DFT results

Boltzmann equation in r2SCAN+U gives orthorhombic NiSeO4 [Cmcm, no. 63] (remark: without scattering by spins) a ratio of maximum to minimum directional lattice thermal conductivity at 300 K from the Boltzmann transport equation with r2SCAN+U of 1.43, a lattice thermal conductivity along the least conductive direction at 300 K (BTE, r2SCAN+U) of 9.27 W/(m·K) and an average κ_lat (r2SCAN+U, 300 K) of 10.9 W/(m·K).
Boltzmann equation in r2SCAN+U predicts that NiVO3 [P-1] (remark: without scattering by spins) has a ratio of maximum to minimum directional lattice thermal conductivity at 300 K from the Boltzmann transport equation with r2SCAN+U of 1.20, a lattice thermal conductivity along the least conductive direction at 300 K (BTE, r2SCAN+U) of 11.18 W/(m·K) and an average κ_lat (r2SCAN+U, 300 K) of 12.38 W/(m·K).